Simulation summary

Formula, Space group, Method, Result
ZrRb2As2, Ibam, r2SCAN+rVV10, cell volume V 726.2 Å³; number of atoms in the cell 20
SnLa2CaN, P4/mmm, vdW-DF, cell volume V 134.4 Å³; number of formula units Z 1; volume per atom 26.88 Å³
SnGeSb2Se5, Cm, DFT-PBE, cell volume V 515.0 Å³; number of formula units Z 2
KH, Fm-3m, PET-OMat-S (machine-learned potential), cell volume V (8 atoms) 185.4 Å³